Computed values

| compound | symmetry | case | functional | remark | result |
|---|---|---|---|---|---|
| tetradymite (Bi₂STe₂) | R-3m | shear strain of +1.12% between the [1-100] and [0001] directions | rVV10 | - | wavenumber of the lowest-lying optical phonon at the Brillouin zone centre (negative if imaginary) 34.79 1/cm |
| triclinic ordered AgSn₀.₅Si₀.₅Te₂ | P1 | +3% strain applied along the [010] axis | PBEsol | - | unit-cell parameter a 6.878 Å; cell length b 7.244 Å; c-axis lattice parameter 9.697 Å; ρ 6.018 g/cm3; average nearest-neighbor distance 2.628 Å; shortest center-to-vertex distance in the Te coordination polyhedron 2.479 Å |
| monoclinic GdBiO₄ (gadolinium bismuth oxide) | C2/c | (021) slab, terminated by half a layer of O over O, half a layer of O and O, from the bulk band edges | r2SCAN | - | valence band maximum below the vacuum level 6.52 eV |
| orthorhombic AsCaPSrZn (100) | Cmc2₁ | terminated by AsCaPSrZn over AsCaPSrZn, from the bulk band edges | r2SCAN | - | E_vac − E_CBM 2.78 eV |
| orthorhombic intermetallic MoRu₂ | Cmcm | - | the RPA on the bulk modulus (on r²SCAN's orbitals) | - | RPA bulk modulus 290 GPa |
| rhombohedral Cd₃In₂Se₆ (cadmium indium selenide) | R3 | - | r²SCAN+rVV10 | - | E_hull 21 meV/atom; cohesive energy Ec 3.01 eV atom⁻¹; ρ 5.46 g/cm3 |
| orthorhombic intermetallic V₅W₃ | Cmmm | - | r2SCAN | - | interband contribution to ε2 at 3 eV 19; interband contribution to ε2 at 5 eV 18 |
| orthorhombic CrErO₃ | - | - | HSE06 | - | ion-clamped dielectric constant 4.59; refractive index 2.14; Δn 0.038; R (below Eg) 0.132; electronic polarizability 6.97 Å³ per formula unit |
| cubic HfIr₃(110) contact on tetragonal AlGaAs₂(100) [zincblende (110)] | - | - | r²SCAN+rVV10 with HSE06 band edges | this method failed a lab check: a barrier's change between two metals on one substrate | Schottky barrier height for electrons 0.85 eV; Schottky barrier height for holes 0.90 eV |
| IrPtSi2 | Pmc21 | - | r2SCAN | metallic, and in good metals electrons carry most of the heat | electronic thermal conductivity κe at 300 K estimated using the Wiedemann-Franz law 32 W/(m K); B/G 2.02; longitudinal sound velocity vL 5.30 km/s; S-wave velocity VS 2.90 km/s; average speed of sound 3.23 km/s; Debye temp. 393 K; minimum phonon thermal conductivity 1.0 W/(m K) |
| monoclinic GeSiTe₃ | C2/m | - | HSE06 | - | calculated electronic band gap 0.54 eV |
| Ba2AlTaO6 | R-3m | - | r2SCAN | - | hole eff. mass (ab plane) 2.5 mₑ; hole eff. mass (c direction) 7.0 mₑ |